[DFT (r2SCAN)] In4SnSe2S6 (space group Cm, #8): calculated band gap = 0.38 eV
[hybrid DFT (HSE06)] In0.367Al0.633N (space group P63mc), random alloy: calculated band gap = 3.00 eV
[DFT (r2SCAN)] Zn2Ge2AsP3 (space group C2, #5): calculated band gap = 1.33 eV
[DFT-PBEsol] In5As3SO2 (space group Pmm2, #25): calculated band gap = 0.00 eV